- Ni₂As (space group P6̄2m): DFT (r2SCAN) unit-cell volume (9 atoms) 110.2 Å³, volume per atom 12.24 Å³
- B2 ScRu (space group Pm-3m): TPSS unit-cell volume 32.51 Å³, number of formula units Z 1
- V3Cr (space group P4/mmm): DFT-PBEsol volume of the conventional unit cell (Z = 1) 49.68 Å³
- WPd₄ (space group I4/m): DFT-PBEsol unit cell volume 145.3 Å³, number of atoms in the cell 10, volume per atom 14.53 Å³
- NaLiCr₂S₄ (space group Imma): DFT-PBE unit cell volume 539.8 Å³, number of atoms in the cell 32
- SrCe(PO4)2 (space group C2/m): DFT (r2SCAN) cell volume V 350.4 Å³, number of atoms in the cell 24, volume per atom 14.60 Å³
- D022 TaAl₃ (space group I4/mmm): DFT-PBEsol unit cell volume (Z = 2) 124.4 Å³
- SrSeS (space group Cmcm): rev-vdW-DF2 unit cell volume (Z = 4) 321.7 Å³
- V3As2Se3 (space group P-62m): DFT-PBEsol (remark: not the ground state) unit cell volume (Z = 1) 136.2 Å³, volume per atom 17.03 Å³
- Li₂MnGaO₄ (space group C2): PBE+U unit cell volume 451.2 Å³, number of formula units Z 6
- V₉Mo (space group Cmmm): DFT (r2SCAN) volume of the conventional unit cell 269.8 Å³, number of formula units Z 2, volume per atom 13.49 Å³
- c-Zr₃N₄ (space group I4̄3d): HSE06+D3 cell volume (Z = 4) 295.4 Å³
- WAlO₄ (space group C2/m): hybrid DFT (HSE06) conventional cell volume 236.1 Å³, number of formula units Z 4
- TaNbV₂O₁₀ (space group P4): DFT-PBEsol conventional cell volume 184.7 Å³, number of atoms in the cell 14
- Tl₃CoMnO₈ (space group P2₁/m): PBE+U unit cell volume 435.5 Å³, number of formula units Z 2
- TlAgHg₂Te₄ (space group I4̄2m): DFT (r2SCAN) cell volume 566.2 Å³, number of formula units Z 2
- Rb2Cd3SiAs4 (space group Cm): r2SCAN+rVV10 cell volume V 550.0 Å³, number of atoms in the cell 20
- TiPtGe (space group P6₃mc): SOGGA conventional cell volume (6 atoms) 93.67 Å³
- willemite-II Si₃N₄ (space group I4̄3d): DFT (LDA) volume of the unit cell (Z = 4) 263.5 Å³, volume per atom 9.411 Å³
- TlSr₂BiO₅ (space group Immm): SevenNet-l3i5 (machine-learned potential) unit cell volume (Z = 2) 319.9 Å³, volume per atom 17.77 Å³
- Ba₂ScO₃F (space group P4/nmm): hybrid DFT (HSE06) conventional cell volume 234.0 Å³, number of atoms in the cell 14, volume per atom 16.72 Å³
- PtAu (space group P6₃/mmc): EAM (force field) unit-cell volume 68.41 Å³, number of formula units Z 2
- O2N2H4S (space group Fdd2): DFT-PBE conventional cell volume (Z = 8) 925.9 Å³
- Sc2Ge2Te5 (space group P-3m1): rev-vdW-DF2 unit cell volume (9 atoms) 256.7 Å³
- Pb4GeSn3 (space group Cmm2): DFT (LDA) unit cell volume 536.9 Å³, number of formula units Z 2, volume per atom 33.56 Å³
- CuCoF₆ (space group P2₁/c): r2SCAN+U cell volume V (16 atoms) 183.8 Å³, volume per atom 11.49 Å³
- Y₈AlSi₂O₁₆(AsO₄) (space group P1): DFT (r2SCAN) unit cell volume (32 atoms) 439.0 Å³, volume per atom 13.72 Å³
- TiNb₃V₈B₈C₄ (space group Cmmm): DFT (r2SCAN) conventional cell volume (48 atoms) 470.4 Å³
- La₄NiMn₃O₁₂ (space group R3̄): r2SCANh volume of the unit cell (hexagonal axes) 703.8 Å³, number of formula units Z 3
- Rh₅Ge₂Si (space group Pbam): DFT (r2SCAN) cell volume (Z = 2) 221.3 Å³, volume per atom 13.83 Å³
- V₅P₃ (space group P6₃/mcm): DFT (r2SCAN) unit cell volume (16 atoms) 198.7 Å³
- K2GeSi10 (space group Ama2): hybrid DFT (HSE06) volume of the conventional unit cell (104 atoms) 2202 Å³, volume per atom 21.17 Å³